DFT results

formula	space group	method	remark	result
orthorhombic AgCd₃Ba₂Ge₄	C222	vdW-DF3-opt1	doubtful	electronic DOS in a window of about ±0.2 eV centered on the Fermi energy 0.202 states/eV per atom
hexagonal Ir₃LaGe₂	P6/mmm	PBEsol	-	electronic DOS in a window of about ±0.2 eV centered on the Fermi energy 0.329 states/eV per atom; Drude plasma energy ħω_p averaged over directions 4.977 eV; ħω_p,ab 2.700 eV; bare c-axis plasma frequency ω_p,c 7.728 eV; product of resistivity and electron mean free path, averaged over directions 15.90 10⁻¹⁶ Ω m²; ρλ perpendicular to the c-axis 42.11 10⁻¹⁶ Ω m²